We ran r2SCAN meta-GGA on CrNiIr (space group Imm2) and found that its magnetic moment per atom is 0.00 μB per atom. We ran r²SCAN+U on Tl₃Cd₂NiF₉ (space group P-3m1) and found that its principal component of the electric field gradient at the cadmium site is -0.40 ×10²¹ V/m², its EFG asymmetry parameter η at the Cd site is 0.03, its principal component of the electric field gradient at the nickel site is 0.015 ×10²¹ V/m², its EFG asymmetry parameter η at the Ni site is 0.09, its unsigned quadrupole coupling constant (QCC) of Ni is 0.059 MHz and its highest zero-field quadrupole resonance frequency of the Ni nuclei is 0.029 MHz. We ran r²SCAN+rVV10 on BaSrAu2Bi2 (space group P-3m1) and found that its G-modulus is 26.5 GPa, its Young's modulus is 67.2 GPa, its Poisson's coefficient ν is 0.27, its density ρ is 9.36 g/cm^3, its bulk modulus (K) is 43.4 GPa and its universal anisotropy is 0.66. When Pu₂P₃N₇ (space group P2₁2₁2) is calculated with r2SCAN meta-GGA, the B0 is 187 GPa. When the crystalline TaWC₂–Al₂O₃ interface, with 2 interfacial O atoms per nm² is calculated with r²SCAN with HSE06 band edges (remark: a learned potential made the glass; doubtful), the p-type Schottky barrier height is 3.426 eV. We ran HSE06 hybrid DFT on CoCd4In7Sn4As16 (space group I-4) and found that its theoretical bandgap is 0.00 eV. When NbNi₃ (space group Pmmn) is calculated with r2SCAN meta-GGA, the elastic modulus c11 is 382 GPa, the elastic modulus c12 is 139 GPa, the elastic modulus c13 is 167 GPa, the elastic modulus c22 is 393 GPa, the elastic modulus c23 is 163 GPa and the elastic modulus c33 is 365 GPa. When Rb₂NaIrCl₆ (space group P-3m1) is calculated with r²SCAN+rVV10, the E_f is -1.69 eV/atom.